DFT results

compound, space group, system, functional, remark, result
Pb2Ti3O8, Cm, -, r2SCAN, -, net magnetic moment μ 0.0 μB per atom
Mo3WSe4S4, "P3m1, No. 156", -, r²SCAN + SOC, "The undoped crystal's own electrons and holes change the coefficient by 10 μV/K or more up to 10¹⁸ per cm³ at 600 K and up to 10¹⁹ at 900 K, and the second set's often at heavier doping and lower temperature too. Those values hang on the gap, and on giving electrons and holes the same relaxation time. r2SCAN usually makes a gap too narrow. HSE06 gives these bands a gap of 0.90 eV", ratio of a-axis electrical conductivity to relaxation time at 300 K without doping 2.7e-05 ×10¹⁸ per Ω m s; ratio of a-axis electrical conductivity to relaxation time at 600 K without doping 0.020 ×10¹⁸ per Ω m s; ratio of a-axis electrical conductivity to relaxation time at 900 K without doping 0.23 ×10¹⁸ per Ω m s
ferric oxide (0001) on top of indium phosphide (111)B, -, -, r²SCAN+rVV10, -, interface separation energy 1.67 J/m2; shortest interatomic distance across the interface 2.08 Å; interfacial dipole energy -1.19 eV
Ra2SiPo2S2, "P21/m, No. 11", -, r²SCAN+rVV10, -, energy above hull (E_hull) 2 meV per atom; E_coh 4.19 eV atom⁻¹; density ρ 6.62 g/cm³; formation energy per atom including spin-orbit coupling -1.394 eV atom⁻¹
Chevrel-phase Mo3Se4, -, -, r2SCAN, -, formation energy from the elements -0.6 eV atom⁻¹
Cu2SrBaAs2, "P-3m1, No. 164", -, r2SCAN, -, worst-axis ρ0λ 829 ×10⁻¹⁶ Ω m²
C10H14N2O6, "C2, No. 5", -, r²SCAN + SOC, -, valence-band spin splitting 0.00 meV; SOC-induced conduction-band spin splitting 0.00 meV
Fe3Cd2Si, "R-3m, No. 166", biaxially strained by +2.4% in the (0001) plane, HSE06, -, wavenumber of the lowest-lying optical phonon at the Brillouin zone centre (negative if imaginary) 96.57 cm-1
Pb2Pt, "I4/mcm, No. 140", -, r2SCAN, -, average Bader volume of Pt 22.1 Å^3; average Bader volume of Pb 24.7 Å^3
zircon-type ScAsO4 (110), -, "terminated by 2 O, with ScAs beneath, from the bulk band edges", HSE06, -, conduction band minimum below the vacuum level 3.4 eV
SnTi2O4, "P21/c, No. 14", -, r²SCAN+U+rVV10, -, density ρ 5.54 g/cm³; energy above the convex hull of competing phases 284 meV per atom
EuOBr, "P4/nmm, No. 129", -, r²SCAN+rVV10, -, fraction of incident sunlight absorbed by an opaque specimen 87 %; T_vis of a 10 nm film 89 %; width of the photon-energy range with hyperbolic dispersion 0.00 eV; ⟨ε2^inter⟩ (800–2500 nm) 2.5
Au4Ca5, "P21/c, No. 14", -, r2SCAN, -, smallest gold–gold separation d_min 2.86 Å; shortest Ca–Au bond length 2.96 Å
Al7BN8, "Cm, No. 8", "N-on-Al antisite, Wyckoff site 4b, x = 0.26, y = 0.25, z = 0.51", r²SCAN with HSE06 band edges, further charges may be stable, (+2/+1) defect level above the top of the valence band 1.91 eV; (+2/+1) defect level below the bottom of the conduction band 3.17 eV; (+1/0) defect level above the top of the valence band 2.53 eV; (+1/0) defect level below the bottom of the conduction band 2.56 eV; (0/-1) defect level above the top of the valence band 2.75 eV; (0/-1) defect level below the bottom of the conduction band 2.34 eV
MgCdSeS, P3m1, -, r²SCAN+rVV10 shifted to the HSE06 gap, -, zero-frequency electronic refractive index 2.18; optical permittivity ε_opt 4.76; real part of the complex refractive index at 589 nm 2.29; Δn(λ → ∞) 0.026; double refraction for 589 nm light 0.029; Abbe coefficient 12
CdAg2SiSe2S2, "C2, No. 5", -, r2SCAN, -, largest component of the Pockels tensor 3.58 pm/V; maximum n³r 60.1 pm/V; largest electro-optic n³r normalised to the permittivity along the field 6.12 pm/V
Tc2HgLaO8, "P-3m1, No. 164", -, HSE06, -, calculated single-spin-channel band gap 2.36 eV
In3MgSr (001), "I-4m2, No. 119", "terminated by half a layer of Sr, with In beneath", r2SCAN, -, surface energy γ 0.8 J/m2
Al2O3, -, "Va_{Al}-mediated Si_{Al} diffusion, θ-phase, q=-2", r2SCAN, this method missed its lab check, Em along [0 1 0] 3.35 eV
Be2SnGeP4, I-4, O on P's site, r²SCAN with HSE06 band edges, -, (+1/0) defect level above the top of the valence band 0.42 eV; (+1/0) defect level below the bottom of the conduction band 1.21 eV; (0/-1) defect level above the top of the valence band 0.71 eV; (0/-1) defect level below the bottom of the conduction band 0.92 eV
Cu3CS4, I-42m, -0.5% uniaxial strain along [001], r2SCAN, -, length of lattice vector a 5.036 Å; lattice parameter c 9.666 Å; density ρ 4.483 g/cm³; average distance from each atom to its closest neighbor 2.012 Å; minimum first-shell distance around S 1.859 Å; longest center-to-vertex distance in the S coordination polyhedron 1.859 Å
Ge3Te2Se, "P-3m1, No. 164", -, HSE06 + SOC, -, intrinsic carrier concentration at 300 K 4.4e+15 cm^-3; intrinsic carrier concentration at 600 K 5.4e+17 cm^-3; intrinsic carrier concentration at 900 K 5e+18 cm^-3
Cu2SiSe4, I-42m, -, PBEsol+DMFT, -, maximum dynamically screened moment of a d shell in the paramagnetic state 0.023 Bohr magnetons; largest instantaneous d-shell magnetic moment 0.435 Bohr magnetons
TiSiO4, P-421m, "(100) surface, 6.6 Å film", r2SCAN, -, conduction band minimum below the vacuum level 5.5 eV
RhYbSr3O6, "R-3c, No. 167", -, r²SCAN shifted to the HSE06 gap, -, direct optical absorption onset E_onset at 1 μm⁻¹ 3.64 eV; calculated energy difference ΔE (absorption onset minus band gap) 0.01 eV; direct optical absorption onset E_onset at 10 μm⁻¹ 3.82 eV; α_direct at λ = 589 nm 0.00 per μm; ideal solar conversion efficiency of a 0.5 micron thick PV cell without phonon-assisted absorption 0.7 %
amorphous SiSnO4 on Ga2AsSb, -, -, r2SCAN, a learned potential made the glass; this method failed its lab check, gate insulator density ρ_ins 3.737 g/cm³; insulator ε∞ 2.690
Ti2Rh3Ga, P-3m1, -, r2SCAN, -, imaginary dielectric function ε2 (interband only) at 3 eV 21; imaginary dielectric function ε2 (interband only) at 5 eV 12
Mn5TiGe2, "P-4m2, No. 115", under 12 GPa pressure, PBEsol+SOC, -, calculated band gap 0.0 eV
SrAu5Al2As, I4mm, -, r2SCAN, -, atomic volume 20 Å³/atom
Pb2SrAs2, "R-3m, No. 166", -, r²SCAN+rVV10, -, imaginary dielectric function ε2 (interband only) at 3 eV 22; imaginary dielectric function ε2 (interband only) at 5 eV 5.6
Sr3LaAs3, P213, -, r²SCAN+rVV10, -, atomic volume 29 Å³/atom
NbRb3S4, "Pnma, No. 62", -, r²SCAN+rVV10 shifted to the HSE06 gap, -, direct optical absorption onset E_onset at 1 μm⁻¹ 3.59 eV; calculated energy difference ΔE (absorption onset minus band gap) 0.17 eV; direct optical absorption onset E_onset at 10 μm⁻¹ 3.72 eV; α_direct at λ = 589 nm 0.00 per μm; ideal solar conversion efficiency of a 0.5 micron thick PV cell without phonon-assisted absorption 0.9 %